[r²SCAN+U] AgCoInF6 (P-31c): isochoric heat capacity (50 K) = 54.9 J/(mol K), isochoric heat capacity (100 K) = 108.0 J/(mol K), isochoric heat capacity (200 K) = 171.0 J/(mol K), isochoric heat capacity (298 K) = 196.2 J/(mol K), isochoric heat capacity (600 K) = 216.9 J/(mol K), isochoric heat capacity (1000 K) = 221.4 J/(mol K)
[r²SCAN+rVV10] Tm(OH)2Cl (P2_1/m): isochoric heat capacity (50 K) = 18.0 J/(mol K), isochoric heat capacity (100 K) = 43.2 J/(mol K), isochoric heat capacity (200 K) = 78.0 J/(mol K), isochoric heat capacity (298 K) = 98.4 J/(mol K), isochoric heat capacity (600 K) = 121.8 J/(mol K), isochoric heat capacity (1000 K) = 130.8 J/(mol K)
[r²SCAN+rVV10] RbI2 (rubidium iodide) (I4/mmm): isochoric heat capacity (50 K) = 56.7 J/(mol K), isochoric heat capacity (100 K) = 69.0 J/(mol K), isochoric heat capacity (200 K) = 73.2 J/(mol K), isochoric heat capacity (298 K) = 74.1 J/(mol K), isochoric heat capacity (600 K) = 74.7 J/(mol K), isochoric heat capacity (1000 K) = 74.7 J/(mol K)
[r²SCAN+U+rVV10] Co(H2PO4)2·2H2O (P2_1/c): isochoric heat capacity (50 K) = 44 J/(mol K), isochoric heat capacity (100 K) = 103 J/(mol K), isochoric heat capacity (200 K) = 191 J/(mol K), isochoric heat capacity (298 K) = 256 J/(mol K), isochoric heat capacity (600 K) = 370 J/(mol K), isochoric heat capacity (1000 K) = 435 J/(mol K)
[r²SCAN+rVV10] C2H4K2N8O2 (P2_1/c): isochoric heat capacity (50 K) = 63 J/(mol K), isochoric heat capacity (100 K) = 126 J/(mol K), isochoric heat capacity (200 K) = 182 J/(mol K), isochoric heat capacity (298 K) = 227 J/(mol K), isochoric heat capacity (600 K) = 324 J/(mol K), isochoric heat capacity (1000 K) = 380 J/(mol K)
[r²SCAN] Sr3BCNCl2 (Pnma): isochoric heat capacity (50 K) = 50.4 J/(mol K), isochoric heat capacity (100 K) = 106.4 J/(mol K), isochoric heat capacity (200 K) = 149.6 J/(mol K), isochoric heat capacity (298 K) = 166.4 J/(mol K), isochoric heat capacity (600 K) = 185.6 J/(mol K), isochoric heat capacity (1000 K) = 193.6 J/(mol K)
[r²SCAN] Sr2Rh5B4 (strontium rhodium boride) (Fmmm): isochoric heat capacity (50 K) = 50 J/(mol K), isochoric heat capacity (100 K) = 122 J/(mol K), isochoric heat capacity (200 K) = 198 J/(mol K), isochoric heat capacity (298 K) = 231 J/(mol K), isochoric heat capacity (600 K) = 262 J/(mol K), isochoric heat capacity (1000 K) = 270 J/(mol K)
[r²SCAN] Na2ZrSe3 (sodium zirconium selenide) (C2/m): isochoric heat capacity (50 K) = 52.8 J/(mol K), isochoric heat capacity (100 K) = 106.8 J/(mol K), isochoric heat capacity (200 K) = 136.2 J/(mol K), isochoric heat capacity (298 K) = 143.4 J/(mol K), isochoric heat capacity (600 K) = 148.2 J/(mol K), isochoric heat capacity (1000 K) = 148.8 J/(mol K)
[r²SCAN] samaria (Sm2O3) (P-3m1): isochoric heat capacity (50 K) = 21.5 J/(mol K), isochoric heat capacity (100 K) = 50.0 J/(mol K), isochoric heat capacity (200 K) = 86.5 J/(mol K), isochoric heat capacity (298 K) = 103.5 J/(mol K), isochoric heat capacity (600 K) = 118.5 J/(mol K), isochoric heat capacity (1000 K) = 122.5 J/(mol K); vs experimental value: Sm2O3 (monoclinic B-type): heat capacity = 114.5 J/(mol K) (298.15 K)
[r²SCAN] Sr2MgOsO6 (strontium magnesium osmium oxide) (I4/m): isochoric heat capacity (50 K) = 40 J/(mol K), isochoric heat capacity (100 K) = 93 J/(mol K), isochoric heat capacity (200 K) = 163 J/(mol K), isochoric heat capacity (298 K) = 199 J/(mol K), isochoric heat capacity (600 K) = 234 J/(mol K), isochoric heat capacity (1000 K) = 243 J/(mol K)
[r²SCAN+rVV10] Sr2AuBi (Fm-3m): isochoric heat capacity (50 K) = 67.6 J/(mol K), isochoric heat capacity (100 K) = 89.2 J/(mol K), isochoric heat capacity (200 K) = 96.8 J/(mol K), isochoric heat capacity (298 K) = 98.4 J/(mol K), isochoric heat capacity (600 K) = 99.6 J/(mol K), isochoric heat capacity (1000 K) = 99.6 J/(mol K)
[r²SCAN+rVV10] YInTeSe (R3m): isochoric heat capacity (50 K) = 54.4 J/(mol K), isochoric heat capacity (100 K) = 82.0 J/(mol K), isochoric heat capacity (200 K) = 94.8 J/(mol K), isochoric heat capacity (298 K) = 97.6 J/(mol K), isochoric heat capacity (600 K) = 99.2 J/(mol K), isochoric heat capacity (1000 K) = 99.6 J/(mol K)
[r²SCAN] B2 ScPt (Pm-3m): isochoric heat capacity (50 K) = 23.8 J/(mol K), isochoric heat capacity (100 K) = 36.4 J/(mol K), isochoric heat capacity (200 K) = 45.4 J/(mol K), isochoric heat capacity (298 K) = 47.8 J/(mol K), isochoric heat capacity (600 K) = 49.4 J/(mol K), isochoric heat capacity (1000 K) = 49.6 J/(mol K)
[r²SCAN+U] LiCrCl4 (lithium chromium chloride) (Imma): isochoric heat capacity (50 K) = 28.2 J/(mol K), isochoric heat capacity (100 K) = 76.2 J/(mol K), isochoric heat capacity (200 K) = 121.8 J/(mol K), isochoric heat capacity (298 K) = 135.6 J/(mol K), isochoric heat capacity (600 K) = 145.8 J/(mol K), isochoric heat capacity (1000 K) = 148.2 J/(mol K)
[r²SCAN+rVV10] BaYAgTe2Se (Cmcm): isochoric heat capacity (50 K) = 78.0 J/(mol K), isochoric heat capacity (100 K) = 123.0 J/(mol K), isochoric heat capacity (200 K) = 142.2 J/(mol K), isochoric heat capacity (298 K) = 146.4 J/(mol K), isochoric heat capacity (600 K) = 148.8 J/(mol K), isochoric heat capacity (1000 K) = 149.4 J/(mol K)
[r²SCAN] La2OSeF2 (P6_3/m): isochoric heat capacity (50 K) = 33.6 J/(mol K), isochoric heat capacity (100 K) = 79.2 J/(mol K), isochoric heat capacity (200 K) = 121.2 J/(mol K), isochoric heat capacity (298 K) = 135.0 J/(mol K), isochoric heat capacity (600 K) = 145.8 J/(mol K), isochoric heat capacity (1000 K) = 148.2 J/(mol K)
[r²SCAN] ScFe2Si2 (scandium iron silicide) (Pbcm): isochoric heat capacity (50 K) = 9.5 J/(mol K), isochoric heat capacity (100 K) = 45.5 J/(mol K), isochoric heat capacity (200 K) = 90.5 J/(mol K), isochoric heat capacity (298 K) = 107.0 J/(mol K), isochoric heat capacity (600 K) = 120.0 J/(mol K), isochoric heat capacity (1000 K) = 123.0 J/(mol K)
[r²SCAN+rVV10] delta-cesium tin iodide (CsSnI3): isochoric heat capacity (50 K) = 94.0 J/(mol K), isochoric heat capacity (100 K) = 115.0 J/(mol K), isochoric heat capacity (200 K) = 122.0 J/(mol K), isochoric heat capacity (298 K) = 123.5 J/(mol K), isochoric heat capacity (600 K) = 124.5 J/(mol K), isochoric heat capacity (1000 K) = 124.5 J/(mol K)
[r²SCAN] lutetium calcium oxyborate (Ca4LuO(BO3)3) (Cm): isochoric heat capacity (50 K) = 45 J/(mol K), isochoric heat capacity (100 K) = 131 J/(mol K), isochoric heat capacity (200 K) = 247 J/(mol K), isochoric heat capacity (298 K) = 308 J/(mol K), isochoric heat capacity (600 K) = 391 J/(mol K), isochoric heat capacity (1000 K) = 425 J/(mol K)
[r²SCAN] Ba2Cu(AsO4)2 (C2/m): isochoric heat capacity (50 K) = 64 J/(mol K), isochoric heat capacity (100 K) = 131 J/(mol K), isochoric heat capacity (200 K) = 207 J/(mol K), isochoric heat capacity (298 K) = 248 J/(mol K), isochoric heat capacity (600 K) = 298 J/(mol K), isochoric heat capacity (1000 K) = 313 J/(mol K)
[r²SCAN] NaBaAlS3 (Pnma): isochoric heat capacity (50 K) = 43.2 J/(mol K), isochoric heat capacity (100 K) = 85.8 J/(mol K), isochoric heat capacity (200 K) = 122.4 J/(mol K), isochoric heat capacity (298 K) = 135.0 J/(mol K), isochoric heat capacity (600 K) = 145.8 J/(mol K), isochoric heat capacity (1000 K) = 148.2 J/(mol K)
[r²SCAN] KYbSiS4 (P2_1): isochoric heat capacity (50 K) = 50.4 J/(mol K), isochoric heat capacity (100 K) = 98.0 J/(mol K), isochoric heat capacity (200 K) = 139.3 J/(mol K), isochoric heat capacity (298 K) = 155.4 J/(mol K), isochoric heat capacity (600 K) = 168.7 J/(mol K), isochoric heat capacity (1000 K) = 172.2 J/(mol K)
[r²SCAN] corundum-type In2O3 (R-3c): isochoric heat capacity (50 K) = 15.5 J/(mol K), isochoric heat capacity (100 K) = 42.0 J/(mol K), isochoric heat capacity (200 K) = 80.5 J/(mol K), isochoric heat capacity (298 K) = 99.5 J/(mol K), isochoric heat capacity (600 K) = 117.0 J/(mol K), isochoric heat capacity (1000 K) = 122.0 J/(mol K); vs experimental value: In2O3 (Ia-3): heat capacity = 92 J/(mol K) (298.15 K)
[r²SCAN] Sc2VO4(AsO4) (I-4m2): isochoric heat capacity (50 K) = 24 J/(mol K), isochoric heat capacity (100 K) = 88 J/(mol K), isochoric heat capacity (200 K) = 173 J/(mol K), isochoric heat capacity (298 K) = 217 J/(mol K), isochoric heat capacity (600 K) = 270 J/(mol K), isochoric heat capacity (1000 K) = 288 J/(mol K)
[r²SCAN] manganese hexacyanoosmate(II) (Mn2Os(CN)6) (P-31m): isochoric heat capacity (50 K) = 46 J/(mol K), isochoric heat capacity (100 K) = 116 J/(mol K), isochoric heat capacity (200 K) = 210 J/(mol K), isochoric heat capacity (298 K) = 258 J/(mol K), isochoric heat capacity (600 K) = 314 J/(mol K), isochoric heat capacity (1000 K) = 342 J/(mol K)
[r²SCAN] Gd2Zn(SO4)2(TeO3)2 (P-1): isochoric heat capacity (50 K) = 82 J/(mol K), isochoric heat capacity (100 K) = 185 J/(mol K), isochoric heat capacity (200 K) = 304 J/(mol K), isochoric heat capacity (298 K) = 374 J/(mol K), isochoric heat capacity (600 K) = 466 J/(mol K), isochoric heat capacity (1000 K) = 500 J/(mol K)
[r²SCAN+rVV10] GaTe (R-3m): isochoric heat capacity (50 K) = 21.0 J/(mol K), isochoric heat capacity (100 K) = 36.0 J/(mol K), isochoric heat capacity (200 K) = 45.4 J/(mol K), isochoric heat capacity (298 K) = 47.8 J/(mol K), isochoric heat capacity (600 K) = 49.4 J/(mol K), isochoric heat capacity (1000 K) = 49.6 J/(mol K); vs experimental value: GaTe (C2/m): heat capacity = 49.4 J/(mol K) (298 K)
[r²SCAN+U] iron tellurate (Fe2TeO6) (P4_2/mnm): isochoric heat capacity (50 K) = 14.4 J/(mol K), isochoric heat capacity (100 K) = 55.8 J/(mol K), isochoric heat capacity (200 K) = 126.0 J/(mol K), isochoric heat capacity (298 K) = 164.7 J/(mol K), isochoric heat capacity (600 K) = 206.1 J/(mol K), isochoric heat capacity (1000 K) = 217.8 J/(mol K)
[r²SCAN] BaPdO3 (barium palladium oxide) (P6_3cm): isochoric heat capacity (50 K) = 23.0 J/(mol K), isochoric heat capacity (100 K) = 45.5 J/(mol K), isochoric heat capacity (200 K) = 80.0 J/(mol K), isochoric heat capacity (298 K) = 98.5 J/(mol K), isochoric heat capacity (600 K) = 117.0 J/(mol K), isochoric heat capacity (1000 K) = 122.0 J/(mol K)
[r²SCAN] CoMn2S4 (cobalt manganese sulfide) (C2/m): isochoric heat capacity (50 K) = 36.4 J/(mol K), isochoric heat capacity (100 K) = 95.2 J/(mol K), isochoric heat capacity (200 K) = 145.6 J/(mol K), isochoric heat capacity (298 K) = 160.3 J/(mol K), isochoric heat capacity (600 K) = 170.8 J/(mol K), isochoric heat capacity (1000 K) = 172.9 J/(mol K)
[r²SCAN] TiRu7O16 (titanium ruthenium oxide) (Immm): isochoric heat capacity (50 K) = 38 J/(mol K), isochoric heat capacity (100 K) = 142 J/(mol K), isochoric heat capacity (200 K) = 331 J/(mol K), isochoric heat capacity (298 K) = 439 J/(mol K), isochoric heat capacity (600 K) = 550 J/(mol K), isochoric heat capacity (1000 K) = 581 J/(mol K)
[r²SCAN] Fr4RbHg3F12 (francium rubidium mercury fluoride) (Im-3m): isochoric heat capacity (50 K) = 246 J/(mol K), isochoric heat capacity (100 K) = 368 J/(mol K), isochoric heat capacity (200 K) = 448 J/(mol K), isochoric heat capacity (298 K) = 472 J/(mol K), isochoric heat capacity (600 K) = 492 J/(mol K), isochoric heat capacity (1000 K) = 496 J/(mol K)